[r2SCAN] IrLaSr2O6 (No. 12): cell volume (Z = 2) = 296.8 Å³
[PBEsol] BeHgS2 (P-4m2): cell volume (4 atoms) = 76.06 Å³
[PET-MAD-S 1.6 (machine-learned potential)] calcite-type ScBO3: cell volume (hexagonal axes) = 300.7 Å³, number of atoms in the cell = 30, volume per atom = 10.02 Å³
[r2SCAN] Pd25Cu6TlS14 (No. 8): cell volume (92 atoms) = 1436 Å³
[r²SCAN+rVV10] Cu2MgCa2 (No. 15): cell volume (20 atoms) = 455.8 Å³
[HSE06] ScNi4Al (Cmmm): cell volume (12 atoms) = 156.2 Å³
[r2SCAN] ZnIr2Hf3 (No. 123): cell volume (6 atoms) = 105.0 Å³, volume per atom = 17.50 Å³
[r2SCAN] B1 ZnS: cell volume = 129.7 Å³, number of formula units Z = 4